DFT results

compound & symmetry & method & result \\
\hline
orthorhombic Al$_{3}$Sr$_{3}$Zn$_{2}$ & Cmcm, #63 & r2SCAN & resistivity–mean free path product along the worst axis 47.5 ×10⁻¹⁶ Ω m² \\
rhombohedral C$_{2}$Y$_{3}$ & R$\bar{3}$c, #167 & r2SCAN & resistivity–mean free path product along the worst axis 95.1 ×10⁻¹⁶ Ω m²; spin polarization of the current 1 % \\
monoclinic Hf$_{6}$NNi$_{2}$ & C2/m, #12 & r2SCAN & resistivity–mean free path product along the worst axis 33.2 ×10⁻¹⁶ Ω m² \\
tetragonal CuFeZr$_{6}$ & I4/mmm, #139 & r2SCAN & resistivity–mean free path product along the worst axis 26.9 ×10⁻¹⁶ Ω m² \\
Nb12RhSn3 & Pmmm & r2SCAN & resistivity–mean free path product along the worst axis 29.4 ×10⁻¹⁶ Ω m² \\
monoclinic BaBiPt$_{2}$Sn & P2$_{1}$/m, #11 & r²SCAN+rVV10 & resistivity–mean free path product along the worst axis 51.9 ×10⁻¹⁶ Ω m² \\
Sr2PdAs2 & C2/m & r²SCAN+rVV10 & resistivity–mean free path product along the worst axis 164 ×10⁻¹⁶ Ω m² \\
tetragonal ordered W$_{0.5}$Mo$_{0.5}$B & I$\bar{4}$m2, #119 & r2SCAN & resistivity–mean free path product along the worst axis 14.6 ×10⁻¹⁶ Ω m² \\
orthorhombic La$_{3}$Pd$_{5}$ & Cmcm, #63 & r2SCAN & resistivity–mean free path product along the worst axis 26.1 ×10⁻¹⁶ Ω m² \\
Mg5ScS6 & C2/m & r2SCAN & resistivity–mean free path product along the worst axis 361 ×10⁻¹⁶ Ω m² \\